Cs2Mn3Te4 [Ibam], (010) surface, ending in Mn over CsTe2 by r2SCAN+rVV10 -> local moment on the manganese atoms nearest the surface 4.32 Bohr magnetons
Y2PtZnO6 [R-3] by MACE-MPA-0 (machine-learned potential) -> lowest zone-centre optic mode frequency (negative when imaginary) 129.2 cm⁻¹
Zr4Nb3 [I4/mmm] by hybrid DFT (HSE06) -> density of states N(E) averaged over approximately E_F ± 0.2 eV 1.497 states/eV per atom
Tl2Cu2SnS4 [Ibam] by DFT (r2SCAN) -> shortest Cu–S bond length 2.29 angstrom, shortest Sn–S bond length 2.41 angstrom, shortest Tl–S bond length 3.28 angstrom
Ca2Co2CuO5 [Amm2] by DFT-PBEsol (remark: doubtful) -> cell volume per atom 11 Å3/atom
a-GeO2, Cl interstitial defect (Cl_i), mean over sites, Fermi level at the valence band's top, against Cl2 molecules by hybrid DFT (HSE06) (remark: this method failed its lab check; a learned potential made the glass) -> formation energy for q = +1 -1.00 eV, formation energy for q = 0 1.08 eV, formation energy for q = -1 3.33 eV
MnCo4Ni4(100) surface [I4/mmm], 14.8 Å film by HSE12 (remark: doubtful: it includes the strain energy of another functional's geometry) -> E_surf 2.0 J/m^2
In3Al2P3Sb2 [Cm], neutral P-on-Al antisite (PAl) (next to 4 Sb), 30-atom cell by DFT (r2SCAN) -> average displacement of first-nearest-neighbor atoms away from the defect site 0.034 angstrom, largest host-atom relaxation distance 0.093 angstrom
VCu(110) surface [P4/nmm] by DFT (r2SCAN) -> E_surf 2.0 J/m^2
SmMoO4Cl [C2/m] by DFT (r2SCAN) -> occupation n_3p per Cl atom 5.5, normalized first moment of the occupied Cl 3p projected density of states about the VBM -0.94 eV
CaPtP [Pmc21] by DFT (r2SCAN) -> Drude plasma frequency 0.50 eV, Fermi velocity v_F (rms) 1.97 ×10⁵ m/s, electrical resistivity times electron MFP 402 ×10⁻¹⁶ Ω m², ħω_p,min 0.39 eV, ω_p,max 0.56 eV, product of resistivity and electron mean free path along the most favourable axis 327 ×10⁻¹⁶ Ω m²
cubic NaCl(100) deposited on orthorhombic Sb2Se3(100) by r2SCAN+rVV10 -> work of separation W_sep 0.202 J/m^2, d_min (film–substrate) 2.96 angstrom, dipole potential step across the interface -0.148 eV
NaCo2InF8 [Cmmm] by r2SCAN+U shifted to the HSE06 gap -> refractive index along the a axis at 589 nm 1.50, RI at 589 nm (along b) 1.49, refractive index n in the crystallographic c direction at λ = 589 nm 1.52
MgNi2Te3 [P6322] by PBEsol+DMFT -> largest screened d-shell local moment in the paramagnetic phase 0.233 Bohr magnetons, largest equal-time local magnetic moment of any d shell 1.007 Bohr magnetons, m*/m_band 1.604
monoclinic La2SiO5(010) on an orthorhombic BaSiO3(001) substrate by r2SCAN+rVV10 with HSE06 band edges -> hole barrier from La2SiO5 into BaSiO3 0.356 eV, electron barrier from BaSiO3 into La2SiO5 0.138 eV
LaBN2 [P-1], valence-band holes by r2SCAN + spin-orbit coupling -> S (300 K, doping 1e+18 cm⁻³) 624 μV K⁻¹, S (300 K, doping 1e+19 cm⁻³) 427 μV K⁻¹, S (300 K, doping 1e+20 cm⁻³) 239 μV K⁻¹, S (300 K, doping 1e+21 cm⁻³) 91 μV K⁻¹
LaMg7Zn5 [Imm2] by DFT (r2SCAN) -> unscreened Drude plasma energy 4.49 eV, smallest eigenvalue of the unscreened plasma frequency tensor 3.67 eV, lowest volume plasmon energy E_p 11.58 eV, plasmonic quality factor −ε_1/ε_2 at 633 nm 0.91, fraction of incident sunlight absorbed by an opaque specimen 26 %, visible light transmittance of a 10 nm film 16 %
yttrium antimonide (YSb) [Pm-3m], on the lattice of LaSb by DFT (r2SCAN) (remark: doubtful) -> mean carrier speed at the Fermi energy 3.642 10⁵ m/s
SrSc4O6 [Cmcm] by DFT (r2SCAN) -> spectral reflectance R(λ) at 450 nm 3 %, spectral reflectance R(λ) at 550 nm 25 %, spectral reflectance R(λ) at 633 nm 54 %, spectral reflectance R(λ) at 650 nm 57 %
1T-tantalum diselenide [P-3m1] by r2SCAN+rVV10 -> shortest Ta–Se bond length 2.59 angstrom
Mg7Zn2Al2 [C2/m] by DFT (r2SCAN) -> absolute value of eQV_zz/h at the aluminum nucleus 3.69 MHz, highest NQR transition frequency for Al 1.04 MHz
CeScO3Cl [C2/m] by DFT (r2SCAN) -> hull distance 31 meV/atom, cohesive energy E_c 6.44 eV atom⁻¹, density ρ 4.50 g/cm3
MgCd2HgS4 [Pm], +1.2% uniaxial strain along [001] by DFT-PBEsol -> lowest zone-centre optic mode frequency (negative when imaginary) 29.57 cm⁻¹
NiIn3 [P42/mnm] by DFT (r2SCAN) -> lattice constant a 6.824 angstrom, c-axis length 7.255 angstrom